Simulation summary

r2SCAN+rVV10 predicts that monoclinic Sc$_{2}$PuI$_{6}$ (C2/m, No. 12) has an electron mass within layers of 3.8 m_e, an electron density of states mass of 6.6 m_e, an effective density of conduction states at 300 K of 4.3e+20 per cm³, a distance to the next conduction band of its spin of 0.00 eV, a hole mass of 1.5 m_e and a hole mass within layers of 2.1 m_e. r2SCAN+rVV10 gives orthorhombic AuF$_{2}$ (gold difluoride) (Cmce, No. 64) an electron mass within layers of 1.8 m_e, an electron density of states mass of 4.3 m_e, an effective density of conduction states at 300 K of 2.3e+20 per cm³, a distance to the next conduction band of its spin of 3.17 eV, a hole mass of 1.4 m_e and a hole mass within layers of 0.99 m_e. r2SCAN+rVV10 gives triclinic BaRh$_{2}$F$_{12}$ (P-1, No. 2) an electron mass within layers of 14 m_e, an electron density of states mass of 15 m_e, an effective density of conduction states at 300 K of 1.5e+21 per cm³, a distance to the next conduction band of its spin of 0.01 eV, a hole mass of 28 m_e and a hole mass within layers of 18 m_e.